DFT results

1. Cs3LaSb2O6 [P-3m1]: DFT (r2SCAN) mean Bader basin volume (Cs) 35.0 Å³, mean Bader basin volume (La) 18.8 Å³, mean Bader basin volume (Sb) 28.9 Å³, mean Bader basin volume (O) 16.8 Å³
2. PS2 [C2/m]: HSE06+D3 theoretical smallest direct gap 1.738 eV
3. V₄Zn₂CN [P3̄m1]: DFT (r2SCAN) resistivity times mean free path along worst axis 63.5 ×10⁻¹⁶ Ω m²
4. La₃Cu₂O₇ [Cmcm]: r2SCAN+U shear modulus 66 GPa, Young's modulus 172 GPa
5. β-WB [Cmcm]: DFT (r2SCAN) mean linear thermal expansion at 300 K 5.6 ppm/K, mean linear thermal expansion from 300 to 1000 K 6.7 ppm/K, fully quasi harmonic thermal expansion at 300 K 5.7 ppm/K, mean Gruneisen parameter at 300 K 1.94, thermal pressure at 300 K 5.9 MPa/K, zero point swelling 0.52 % of volume [experiment: WB (I41/amd): linear thermal expansion coefficient = 6.9 10⁻⁶/K (ceramic)]
6. BaCa₂Ag₃ [P4/mmm]: DFT (r2SCAN) bulk modulus 35 GPa
7. SrLa₈Ir₅ [C2/m]: DFT (r2SCAN) states at the Fermi level 0.75 per eV per atom
8. LiMg4Os2H13 [P63/mmc], Li vacancy, in equilibrium with the phases into which the crystal would decompose: r2SCAN with HSE06 band edges (remark: further charges may be stable) formation energy with Fermi level at valence band top (charge +1) -0.07 eV, formation energy with Fermi level at valence band top (charge -1) 3.85 eV
9. SnGe₅P₆ [Cm]: HSE06+D3(BJ) formation energy 0.03 eV per atom
10. Tl₂VF₆ [C2/m]: r2SCAN+U theoretical least direct gap 1.37 eV, theoretical band gap with spin-orbit coupling 1.30 eV
11. In₄AsP₃ [Amm2], O substituting for P (O_P), Wyckoff 4d, x = 0, y = 0.25, z = 0.62: r2SCAN+rVV10 with HSE06 band edges transition level above valence band (+1/0) 0.89 eV, transition level below conduction band (+1/0) 0.21 eV
12. Ca₂ZnSb₂ [Cmc2₁]: r2SCAN + spin-orbit coupling (remark: The undoped crystal's own electrons and holes change the coefficient by 10 μV/K or more up to 10¹⁸ per cm³ at 600 K and up to 10¹⁹ at 900 K, and the second set's often at heavier doping and lower temperature too. Those values, of which some even have their sign reversed, hang on the gap, and on giving electrons and holes the same relaxation time. r2SCAN usually makes a gap too narrow. HSE06 gives these bands a gap of 0.49 eV) undoped Seebeck coefficient with scattering by density of states (900 K) -36 μV/K
13. Sr₂AuSn₃ [Cm]: DFT (r2SCAN) states at Fermi level with spin-orbit coupling 0.51 per eV per atom
14. Ca4BiAsO [I4mm]: r2SCAN shifted to the HSE06 gap + spin-orbit coupling refractive index at 589 nm (across c) 3.29, refractive index at 589 nm (along c) 3.14
15. Ca₂V₂O₇ (100)/AlF₃ (011̄2) interface: r2SCAN+rVV10 work of separation 1.14 J/m², shortest distance across 1.89 Å, interface dipole -2.50 eV
16. NaSrPaO₄ [Imma]: DFT (r2SCAN) volume 18.5 Å³ per atom